Calculated properties

r2SCAN+rVV10, from the optical spectrum predicts that LiCuTe2 (Pmm2) has a Drude plasma frequency of 5.06 eV. PBE, from the optical spectrum gives In<sub>2</sub>Mg (I4<sub>1</sub>/amd, #141) (wavelength: 633, thickness: 10) a Drude plasma frequency of 7.40 eV. r2SCAN, from the optical spectrum predicts that PbPd<sub>4</sub>Te<sub>3</sub> (Imm2, #44) has a Drude plasma frequency of 4.20 eV. r2SCAN+rVV10, from the optical spectrum predicts that NaPo<sub>3</sub>Sr (Cmcm, #63) has a Drude plasma frequency of 5.67 eV. r2SCAN, from the optical spectrum predicts that CuGaSr (P6<sub>3</sub>/mmc, #194) has a Drude plasma frequency of 5.62 eV. r2SCAN, from the optical spectrum predicts that ClHZr (R-3m, #166) has a Drude plasma frequency of 3.37 eV. r2SCAN, from the optical spectrum gives AsPd<sub>4</sub> (P-42<sub>1</sub>c, #114) a Drude plasma frequency of 3.36 eV. PBEsol, from the optical spectrum predicts that Al<sub>5</sub>B<sub>4</sub>HfMg<sub>2</sub> (P-6m2, #187) (wavelength: 532, thickness: 10) has a Drude plasma frequency of 7.26 eV. r2SCAN, from the optical spectrum gives Ba<sub>2</sub>K<sub>2</sub>Pt (P6<sub>3</sub>/mmc, #194) (wavelength: 633, thickness: 10) a Drude plasma frequency of 2.73 eV. PBEsol, from the optical spectrum gives BaAl6Ge2 (P4/mmm) (wavelength: 532, thickness: 10) a Drude plasma frequency of 5.93 eV. PBEsol, from the optical spectrum predicts that HgSrTl<sub>2</sub> (P4/mmm, #123) (wavelength: 532, thickness: 10) has a Drude plasma frequency of 7.02 eV. r2SCAN, from the optical spectrum predicts that ScAlB4 (Immm) has a Drude plasma frequency of 5.48 eV.